## Ba2AlSi3 in P3m1
DFT (r2SCAN) results
D_calc: 4.01 g/cm³
energy relative to competing phases: 25 meV atom⁻¹
cohesion energy: 4.05 eV atom⁻¹
N(E_F): 0.34 per eV per atom

## rhombohedral KNi3CoO8 in R-3m, #166, spin-paired calculation
DFT (r2SCAN) results
D_calc: 3.86 g/cm³
cohesion energy: 4.47 eV atom⁻¹

## hexagonal LiBaAs in P63/mmc, #194
DFT (r2SCAN) results
D_calc: 4.44 g/cm³
energy relative to competing phases: -48 meV atom⁻¹
cohesion energy: 3.35 eV atom⁻¹

## Tc3B4C in P-6m2
DFT (r2SCAN) results
D_calc: 7.88 g/cm³
energy relative to competing phases: 81 meV atom⁻¹
cohesion energy: 6.70 eV atom⁻¹
N(E_F): 0.29 per eV per atom

## tetragonal YCu2Si2 in I4/mmm, #139
DFT (r2SCAN) results
D_calc: 5.80 g/cm³
energy relative to competing phases: -100 meV atom⁻¹
cohesion energy: 4.88 eV atom⁻¹
N(E_F): 0.23 per eV per atom

## cubic CdSc2O4 in Fd-3m, #227
DFT (PBE) results
D_calc: 4.75 g/cm³
energy relative to competing phases: -13 meV atom⁻¹
cohesion energy: 5.90 eV atom⁻¹

## cubic CaLu3N3 in Pm-3m, #221, spin-paired calculation
DFT (r2SCAN) results
D_calc: 9.18 g/cm³
cohesion energy: 5.59 eV atom⁻¹
N(E_F): 0.033 per eV per atom

## tetragonal YCo2Si2 in I4/mmm, #139
DFT (r2SCAN) results
D_calc: 6.05 g/cm³
energy relative to competing phases: -96 meV atom⁻¹
cohesion energy: 5.34 eV atom⁻¹
N(E_F): 0.42 per eV per atom

## cubic LaTiO3 in Pm-3m
DFT (r2SCAN) results
D_calc: 6.37 g/cm³
N(E_F): 0.41 per eV per atom

## rhombohedral Sr4MnO5 in R-3m, #166
r2SCAN+U results
D_calc: 5.11 g/cm³

## tetragonal GdNi4As2 in P42/mnm, #136
DFT (r2SCAN) results
D_calc: 9.17 g/cm³
energy relative to competing phases: 11 meV atom⁻¹
cohesion energy: 4.68 eV atom⁻¹
N(E_F): 0.73 per eV per atom

## CsInH2 in Cmcm, no spin
DFT (r2SCAN) results
D_calc: 3.90 g/cm³
cohesion energy: 2.20 eV atom⁻¹

## MoOClF in Immm
r2SCAN+rVV10 results
D_calc: 4.13 g/cm³
energy relative to competing phases: 88 meV atom⁻¹
cohesion energy: 4.71 eV atom⁻¹
N(E_F): 0.29 per eV per atom

## Zr6Rh2Cu in I4/mcm
DFT (r2SCAN) results
D_calc: 7.75 g/cm³
cohesion energy: 5.88 eV atom⁻¹
N(E_F): 1.05 per eV per atom

## Li3LaCrN3 in P-31m
DFT (r2SCAN) results
D_calc: 4.68 g/cm³
cohesion energy: 4.17 eV atom⁻¹

## monoclinic PdIF in Pc, #7
r2SCAN+rVV10 results
D_calc: 6.81 g/cm³
cohesion energy: 3.05 eV atom⁻¹

## YCrB4 in Pbam
DFT (r2SCAN) results
D_calc: 5.18 g/cm³
energy relative to competing phases: -113 meV atom⁻¹
cohesion energy: 6.10 eV atom⁻¹
N(E_F): 0.04 per eV per atom
lab value: density 5.14 g/cm³ (YCrB4 type)

## infinite-layer SrCuO2
r2SCAN+rVV10 results
D_calc: 5.85 g/cm³
energy relative to competing phases: -6 meV atom⁻¹
cohesion energy: 4.93 eV atom⁻¹
lab value: SrCuO2 (Cmcm): density 5.32 g/cm³ (single crystal, X-ray density)

## orthorhombic MgBeH4 in Cmcm, #63
DFT (r2SCAN) results
D_calc: 1.16 g/cm³
energy relative to competing phases: 12 meV atom⁻¹
cohesion energy: 2.64 eV atom⁻¹

## orthorhombic TeO2 in P212121, #19, spin-paired calculation
r2SCAN+rVV10 results
D_calc: 5.84 g/cm³
cohesion energy: 3.85 eV atom⁻¹
lab value: TeO2 (P41212): cohesive energy 241.8 kcal/mol; TeO2 (α (paratellurite), P41212): density 6 g/cm³ (single crystal)

## orthorhombic CdIn2P3H3Se in Cmc21, #36
DFT (r2SCAN) results
D_calc: 3.94 g/cm³
energy relative to competing phases: 41 meV atom⁻¹
cohesion energy: 2.83 eV atom⁻¹

## ZrIrSb in F-43m
DFT (r2SCAN) results
D_calc: 10.61 g/cm³
energy relative to competing phases: -350 meV atom⁻¹
cohesion energy: 6.21 eV atom⁻¹

## orthorhombic Mg2NiH4 in Imm2, #44
DFT (r2SCAN) results
D_calc: 2.85 g/cm³
energy relative to competing phases: 39 meV atom⁻¹
cohesion energy: 2.75 eV atom⁻¹
lab value: Mg2NiH4 (C2/c): density 2.685 g/cm³

## orthorhombic LiAuF4 in Fddd, #70
r2SCAN+U results
D_calc: 5.63 g/cm³
energy relative to competing phases: 64 meV atom⁻¹